| crystal | symmetry | theory | result |
|---|---|---|---|
| Mo3Si | P42/nbc | r2SCAN | unit cell volume 476.2 Å³; number of atoms in the cell 32 |
| Sr3ZrTi2O9 | P-3m1, trigonal | rigid-ion Morse (force field) | unit-cell volume 191.9 Å³; number of atoms in the cell 15; volume per atom 12.80 Å³ |
| CoSbTe | Pmn2_1, orthorhombic | r2SCAN | unit-cell volume (Z = 2) 125.5 Å³ |
| ScAgZnAl | F-43m | SCAN | cell volume V (16 atoms) 266.8 Å³ |
| La2AsSe | P4/mmm, tetragonal | HSE06 | cell volume V (4 atoms) 114.8 Å³ |
| CdZn3TeSSe2 | Amm2, orthorhombic | SevenNet-0 (machine-learned potential) | unit cell volume 410.1 Å³; number of formula units Z 2 |
| claudetite II (As2O3) | P21/c | r2SCAN | unit-cell volume (Z = 4) 326.0 Å³ |
| LaAu3SiAl | P2/m, monoclinic | PBE | conventional cell volume (6 atoms) 119.2 Å³ |
| Y2Pt4GaSn3 | P-4m2, tetragonal | r2SCAN | conventional cell volume (Z = 1) 209.1 Å³ |
| FeAsTe | P2_1/c, monoclinic | r2SCAN+rVV10 | unit cell volume (12 atoms) 212.5 Å³ |
| Ru2RhCo | P2/m, monoclinic | MACE-MPA-0 (machine-learned potential) | cell volume V 53.70 Å³; number of formula units Z 1; volume per atom 13.42 Å³ |
| HfZr3Pt8 | Immm, orthorhombic | PBEsol | unit cell volume 408.6 Å³; number of formula units Z 2; volume per atom 17.03 Å³ |
| BaAg2O2 | I41/amd | MACE-MPA-0 (machine-learned potential) | unit cell volume (20 atoms) 394.7 Å³; volume per atom 19.74 Å³ |
| Rb2FeCl6 | I4/mmm, tetragonal | PBE | volume of the unit cell 518.0 Å³; number of formula units Z 2 |
| VO | P6_3/mmc, hexagonal | r2SCAN+U | volume of the unit cell 39.92 Å³; number of atoms in the cell 4; volume per atom 9.980 Å³ |
| B2 CoGa | Pm-3m | PET-OMat-S (machine-learned potential) | unit cell volume 23.96 Å³; number of formula units Z 1 |